{"compound": "Hf3GeO8", "space_group": "P-43m", "system": "interstitial hydrogen atom", "method": "HSE06 hybrid DFT", "(1+/1−) defect level above the top of the valence band [eV]": 4.33, "(1+/1−) defect level below the bottom of the conduction band [eV]": 1.77}
{"compound": "Mg3Cu4Al2", "space_group": "C2/m", "method": "r2SCAN meta-GGA", "imaginary part of the interband dielectric function at 0.5 eV": 67, "imaginary part of the interband dielectric function at 0.75 eV": 59, "imaginary part of the interband dielectric function at 1 eV": 53, "imaginary part of the interband dielectric function at 1.25 eV": 43, "imaginary part of the interband dielectric function at 1.5 eV": 25, "imaginary part of the interband dielectric function at 2 eV": 9.6}
{"compound": "AlN(11-20) (P6_3mc) with a Cu(110) (Fm-3m) overlayer", "method": "r2SCAN+rVV10", "shortest interfacial contact distance [Å]": 2.00, "interface dipole Δ [eV]": 0.354}
{"compound": "YxBi1−xF3 (x = 0.75)", "space_group": "Pnma", "system": "random alloy", "method": "r2SCAN meta-GGA", "mean separation between nearest-neighbor yttrium and fluorine atoms [Å]": 2.33, "mean separation between nearest-neighbor bismuth and fluorine atoms [Å]": 2.40}
{"compound": "CrNiP", "space_group": "Pnma", "method": "PBEsol+DMFT at 600 K with a fixed double counting", "share of the density of states projected onto magnetic ions at the poorer gap edge in dynamical mean-field theory (0 if there is no gap or a wide band sets it) [%]": 0.00}
{"compound": "HgGa2Se2", "space_group": "R-3m", "method": "HSE06 + spin-orbit coupling", "ni at 900 K [cm⁻³]": 1.7e+15}
{"compound": "MgRhB", "space_group": "P6_222", "method": "r2SCAN meta-GGA", "ΔEf [eV/atom]": -0.50}
{"compound": "Pb3ZrF10", "space_group": "Cmcm", "method": "r2SCAN shifted to the HSE06 gap + spin-orbit coupling", "E_onset (direct absorption, α = 1/μm) [eV]": 5.83, "calculated energy difference ΔE (absorption onset minus band gap) [eV]": 0.09, "E_onset (direct absorption, α = 10/μm) [eV]": 6.00, "coefficient of direct absorption for 589 nm light [per μm]": 0.00, "maximum theoretical PV efficiency for a 0.5-micrometer-thick absorber (direct absorption only) [%]": 0.0}
{"compound": "zinc-blende SiGe", "space_group": "F-43m", "system": "C on Si's site next to interstitial H, an ordered alloy", "method": "HSE06 hybrid DFT", "remark": "C_Si–H_i(+1) can rearrange into a lower defect; C_Si–H_i can rearrange into a lower defect; shallow levels aren't counted", "highest thermodynamically stable charge state [e]": 1}
{"compound": "KFe3(SeO4)2(OH)6", "space_group": "R-3m", "method": "r2SCAN+U", "calculated smallest direct band-gap energy Eg,dir [eV]": 2.37}
{"compound": "Tl2UV2S6", "space_group": "C2/m", "method": "r2SCAN meta-GGA", "formation energy relative to the convex hull [meV/atom]": 0.0, "atomization energy per atom [eV/atom]": 4.55, "mass density [g/cm^3]": 5.92, "ΔHf (incl. SOC) [eV/atom]": -1.193}
{"compound": "ScAsO4", "space_group": "P2_1/c", "method": "r2SCAN meta-GGA", "compression modulus [GPa]": 207}